r²SCAN predicts that Bi2Pd4Ca3As2 in P-3m1 has an average interband ε₂ between 800 and 2500 nm of 19. r²SCAN gives UCrSe3 in Pnma a V_zz(Cr) of 1.05 ×10²¹ V/m², a chromium electric field gradient (EFG) asymmetry parameter of 0.12, an absolute value of eQV_zz/h at the chromium nucleus of 3.80 MHz and a highest Cr NQR frequency of 1.90 MHz. r²SCAN gives GaIr5Ti6 in C2/m a resistivity–mean free path product along the worst axis of 91.5 ×10⁻¹⁶ Ω m². mBEEF predicts that InAg2 in Cmcm (remark: doubtful: it includes the strain energy of another functional's geometry) has a ΔH_f of -0.07 eV atom⁻¹. r²SCAN predicts that GaNi2Ge in P21 has a minimum nickel–germanium bond distance d_min of 2.35 Å and a minimum nickel–gallium bond distance d_min of 2.43 Å. r²SCAN predicts that Sn7Ni2La3 in Cmmm has a g(E_F) of 0.36 per eV per atom. HSE06 predicts that PdCaO3 in P6322 has a calculated E_g (direct) of 3.56 eV and a calculated electronic band gap E_g with SOC included of 3.40 eV. r2SCAN+rVV10 predicts that a (100)-oriented surface of Al4AgNaK2S8 in P21/c has a γ_surf of 0.57 J m-2. r²SCAN gives YAsO3 in R3m a minimum arsenic–oxygen bond distance d_min of 1.80 Å and a minimum yttrium–oxygen bond distance d_min of 2.19 Å. r2SCAN+rVV10 with HSE06 band edges gives cubic CdSe(110)/tetragonal CdZnTe2(100) [zincblende (110)], fit 2 (remark: not checked against measurements) a valence-band offset (film minus the substrate) of -0.85 eV and a conduction-band offset (film minus the substrate) of -0.99 eV. r²SCAN gives Ag incorporated on the In sublattice in InZnPd4Sc2 in R-3m (1/4 substitution) an electronic density of states near the Fermi level (within about 0.4 eV) of 0.527 states/eV per atom. PET-OMat-S (machine-learned potential) predicts that Al5IrTi2 in C222 has a minimum optical phonon frequency ω_min at the Γ point (imaginary modes negative) of 104.4 cm-1. r2SCAN+SOC predicts that Ir5Re in Cmmm (biaxially strained by -1.5% in the (001) plane) has a volume per atom of 14.0 Å3/atom. r²SCAN gives InCo3Ti2 in P4/mmm a mean Bader effective charge Q_B of Ti of 1.35 e, a mean Bader effective charge Q_B of Co of -0.94 e and a mean Bader effective charge Q_B of In of 0.12 e. r²SCAN gives V5P3 in P63/mcm a resistivity–mean free path product along the worst axis of 18.4 ×10⁻¹⁶ Ω m² and a current spin polarization of -4 %. r²SCAN predicts that LiPb2PdO6 in P21/c has a Fermi-level DOS including spin-orbit effects of 0.28 per eV per atom. r2SCAN+rVV10 shifted to the HSE06 gap gives AlTlSe2 in I4/mcm a calculated energy difference ΔE (absorption onset minus band gap) of 0.88 eV, a direct-transition absorption onset at α = 10 × 10⁴ cm⁻¹ of 2.82 eV, a linear absorption coefficient (direct transitions, 589 nm) of 2.1 per μm and a photovoltaic efficiency limit of a 0.5 μm film from direct optical transitions of 12.2 %. HSE06 predicts that SrTeS3 in Pna21 has a calculated E_g (direct) of 2.01 eV, a calculated electronic band gap E_g with SOC included of 1.93 eV and a calculated min. direct gap (incl. SOC) of 1.93 eV. r²SCAN gives WNb3Ta2 in Cmmm an elastic stiffness constant C11 of 263 GPa, an elastic stiffness constant C12 of 188 GPa, an elastic stiffness constant C13 of 161 GPa, an elastic stiffness constant C22 of 268 GPa, an elastic stiffness constant C23 of 156 GPa and an elastic stiffness constant C33 of 287 GPa. r²SCAN predicts that Ru2MoW in P4/mmm has a θ_D from elastic constants of 406.5 K. PBEsol+DMFT gives L12 Pt3Ti in Pm-3m (uniaxial strain ∥ [110]: -2%) a largest long-lived d-shell local moment in the paramagnetic state of 0.081 μB, a max. d-shell μ_inst of 1.555 μB and a mass enhancement factor of 1.077. r²SCAN predicts that YHfCu4 in P4/mmm has a real dielectric function ε_1(633 nm) of 4.1 and an optical dielectric constant (imaginary part, 633 nm) of 22. HSE06 + SOC gives holes in Ba2SnSbP in P21/m a Seebeck coefficient S at room temperature and doping concentration 1e+18 cm⁻³ of 415 uV/K, a Seebeck coefficient S at room temperature and doping concentration 1e+19 cm⁻³ of 322 uV/K, a Seebeck coefficient S at room temperature and doping concentration 1e+20 cm⁻³ of 136 uV/K and a Seebeck coefficient S at room temperature and doping concentration 1e+21 cm⁻³ of 15 uV/K. r2SCAN with HSE06 band edges gives N incorporated on the Si sublattice in orthorhombic dicalcium silicide (at the chemical potential limit most favorable to the defect) an energy of formation for net charge +1 with the electron chemical potential at the VBM of 1.11 eV, an energy of formation for net charge 0 with the electron chemical potential at the VBM of 1.29 eV and an energy of formation for net charge -2 with the electron chemical potential at the VBM of 3.52 eV.